In0.4375Al0.5625As/In0.0625Ga0.9375As on GaAs(001) | HSE06+SOC | band offset CBM(In0.0625Ga0.9375As) − CBM(In0.4375Al0.5625As): -0.277 eV | band offset VBM(In0.4375Al0.5625As) − VBM(In0.0625Ga0.9375As): -0.200 eV | calculated band gap Eg of In0.4375Al0.5625As: 1.669 eV | calculated band gap Eg of In0.0625Ga0.9375As: 1.191 eV
ScHfAg (space group Cmcm, No. 63) | r2SCAN (remark: metallic, and in good metals electrons carry most of the heat) | B/G ratio: 2.59 | longitudinal sound velocity: 3.96 km/s | shear-wave speed cs: 2.00 km/s | average elastic wave velocity vm: 2.24 km/s | Debye temperature (ΘD): 243 K | minimum lattice thermal conductivity: 0.59 W/(m K)
CaGaSn2 (space group I4/mmm) | r2SCAN | Ga NQCC (absolute value): 20.0 MHz | highest NQR transition frequency for Ga: 10.0 MHz | Vzz(Sn): -9.73 ×10²¹ V/m² | ηQ(Sn): 0.00
Sr2SeF2 (space group I4/mmm) | r2SCAN | bulk modulus K: 55 GPa
LuCoGa5 (space group P4/mmm, No. 123) | r2SCAN | lightness in the CIE L*a*b* color space: 78 | a*: 1 | b*: -8 | C* value in CIELAB color space: 8
Mg2Al4Si5O18 (space group Cccm) | r2SCAN | Al 3p electron count per atom (filled states): 0.7 | centroid of the occupied Al 3p PDOS (E_VBM = 0): -3.61 eV | Si 3p electron count per atom (filled states): 0.9 | centroid of the occupied Si 3p PDOS (E_VBM = 0): -4.21 eV | O 2p electron count per atom (filled states): 5.2 | centroid of the occupied O 2p PDOS (E_VBM = 0): -2.58 eV
CaHfTi2O7 (space group P-1, No. 2), point defect Nb_Hf, Wyckoff position 2i (0.5, 0.76, 0.97) | r²SCAN with HSE06 band edges | zero-phonon line (ZPL) for hole capture at q = 0: 3.92 eV | reorganization energy for hole capture by the q = 0 defect: 0.49 eV | mean phonon energy Eph for capture of a hole by the 0 charge state: 83 meV | lower bound on the Huang–Rhys factor S for hole capture in charge state 0: 5.9 | crossing-point barrier for nonradiative multiphonon hole capture by the center in charge state 0: 6.03 eV | free-to-bound emission peak (radiative hole capture, initial q = 0): 3.43 eV
BaAu3Zn2 (space group Cmcm, No. 63) | r2SCAN | formation energy: -0.58 eV per atom
CaGaO(BO3) (space group Ccc2), Ga on Ca's site, in the growth that favours it most | r²SCAN with HSE06 band edges | formation energy at the VBM for charge state +1: -2.00 eV | formation energy at the VBM for charge state 0: 2.47 eV | formation energy at the VBM for charge state -1: 6.32 eV
BaW4O12 (space group Im-3m, No. 229) | r²SCAN+U | real relative permittivity (n² − k²) at 633 nm: 0.05 | ε″(633 nm): 0.28
YScCoRu (space group F-43m, No. 216) | r²SCAN+SOC | Sc orbital moment for magnetization along [1 −1 1]: -0.003 μB | Co orbital moment for magnetization along [1 −1 1]: 0.048 μB | Ru orbital moment for magnetization along [1 −1 1]: -0.003 μB | Sc orbital moment for magnetization along [110]: -0.002 μB | Co orbital moment for magnetization along [110]: 0.049 μB | Ru orbital moment for magnetization along [110]: 0.002 μB
chalcopyrite CuInSe2 | r2SCAN (remark: doubtful) | c-axis phonon thermal conductivity κph at room temperature: 7.322 W/(m K); vs measured: thermal conductivity 0.086 W/(cm K) (chalcopyrite)
TaFeRuGa (space group F-43m, No. 216), at a temperature of 600 K | r2SCAN | lattice contribution to the thermal conductivity: 10 W/(m K) | isotopically pure κph: 10 W/(m K) | phonon thermal conductivity for a grain size of 100 nm: 7.6 W/(m K) | phonon thermal diffusivity Dph: 3.4 mm²/s | volumetric heat capacity at constant volume: 2.97 MJ/(m³ K) | Cv-weighted anharmonic phonon linewidth as % of frequency: 0.69
TiPdGe (space group P-62m, No. 189) | r2SCAN | Pd NQCC (absolute value): 50.9 MHz | highest NQR transition frequency for Pd: 14.5 MHz
NbCu2 (space group I4/mmm) | r2SCAN | formation energy: 0.07 eV per atom
zinc-blende SiGe, Ga_Si-As_Si, chemically ordered alloy | HSE06 (remark: As_Si–Ga_Si(0) can rearrange into a lower defect) | spin magnetic moment in the 0 charge state: 0 μB
Pmn2_1 Cu2HgSiSe4 (010)/I4/mmm Ca4P2O (101) interface | r²SCAN+rVV10 with HSE06 band edges | band offset VBM(Cu2HgSiSe4) − VBM(Ca4P2O): -0.35 eV | band offset CBM(Cu2HgSiSe4) − CBM(Ca4P2O): -1.35 eV
Ba2CdSi2O7 (space group P-421m) | r2SCAN | convex hull distance ΔE_hull: 0.0 meV/atom | cohesive energy per atom: 5.79 eV per atom | density ρ: 4.74 g/cc
RbSbS6 (space group P2_1/c, No. 14), 121Sb nuclear gamma resonance (NGR) spectrum | r²SCAN+rVV10 | isomer shift at Sb nuclei (InSb standard): -4.39 mm/s | antimony nuclear quadrupole coupling e²Qq: 11.79 mm/s | Vzz(Sb): -26.9 ×10²¹ V/m² | ηQ(Sb): 0.15
YAgMo2O8 (space group P-1, No. 2) | r2SCAN | non-SOC r2SCAN band gap: 2.05 eV
MgGa2GeN4 (space group I-42m, No. 121) | PET-OMAD-S (machine-learned potential) | lowest zone-centre optic mode frequency (negative when imaginary): 198.2 cm-1 | average lattice thermal conductivity at room temperature: 71.93 W/(m K) | in-plane (⊥ c) lattice thermal conductivity at room temperature: 72.29 W/(m K) | c-axis phonon thermal conductivity κph at room temperature: 71.22 W/(m K) | isotropic average of the lattice thermal conductivity tensor at room temperature in the absence of isotopic disorder: 77.94 W/(m K)
ScMg3Pd4 (space group P4/mmm) | r2SCAN | mean Bader charge on scandium atoms: 1.61 e | mean Bader charge on magnesium atoms: 1.58 e | mean Bader charge on palladium atoms: -1.59 e
Cu3NiO4 (space group C2/m, No. 12) | r²SCAN+U | bulk modulus K: 168 GPa
Ru2MoGe (space group P4/mmm, No. 123) | r2SCAN | partial DOS of Ru 4d states at EF per eV and Ru atom: 0.59 | partial DOS of Mo 4d states at EF per eV and Mo atom: 0.96 | partial DOS of Ge 4s states at EF per eV and Ge atom: 0.074 | partial DOS of Ge 4p states at EF per eV and Ge atom: 0.11